First-principles data

[DFT-LDA] intermetallic MnCu₃Zn₄ (P4/mmm): calculated bandgap = 0.0 eV